Simulation summary

Crystal	Symmetry	Theory	Result
FeSc2NpO8	Cmmm	r²SCAN+U	size of the spin moment per iron atom with spin-orbit interaction included 3.95 μB
KPuTeCl2	Cmcm, No. 63	r²SCAN+rVV10	size of the spin moment per plutonium atom with spin-orbit interaction included 4.49 μB; spin contribution to the total magnetic moment with SOC 4.85 μB per formula unit
CuTa2(P2O7)3	P21/c, No. 14	r²SCAN	size of the spin moment per copper atom with spin-orbit interaction included 0.78 μB; spin contribution to the total magnetic moment with SOC 1.00 μB per formula unit
ScNpO3	Pnma, No. 62	r²SCAN	size of the spin moment per neptunium atom with spin-orbit interaction included 3.20 μB
Li3MnPtO6	C2, No. 5	r²SCAN	size of the spin moment per manganese atom with spin-orbit interaction included 2.46 μB; size of the spin moment per platinum atom with spin-orbit interaction included 0.22 μB
MnSb2O6	P42/mnm	r²SCAN+U	size of the spin moment per manganese atom with spin-orbit interaction included 4.18 μB
Rb2Np3ZrO12	R-3m, No. 166	r²SCAN	size of the spin moment per neptunium atom with spin-orbit interaction included 0.92 μB
KAcRhO3	C2/m, No. 12	r²SCAN	size of the spin moment per rhodium atom with spin-orbit interaction included 0.56 μB